Calculated properties

| Crystal | Symmetry | Case | Method | Result |
|---|---|---|---|---|
| Na5In2Ga3O10 | #2 | hydrogen interstitial defect | the study of a defect in HSE06 (with r2SCAN+rVV10's lattice and size correction) | defect acceptor charge transition level (CTL) relative to E_V from the HSE06 hybrid functional 4.14 eV; depth of the deepest CTL from the closest band edge (HSE06 hybrid functional) 0.15 eV; depth of the hydrogen interstitial donor level below the conduction band edge, from HSE06 0.15 eV; formation energy of interstitial H⁺ at the valence band maximum (HSE06, relative to H2 gas) -1.42 eV |
| Ag2GeO3 | #19 | fluorine interstitial defect | the study of a defect in HSE06 (in r2SCAN's lattice) | defect acceptor charge transition level (CTL) relative to E_V from the HSE06 hybrid functional 0.44 eV; depth of the deepest CTL from the closest band edge (HSE06 hybrid functional) 0.44 eV |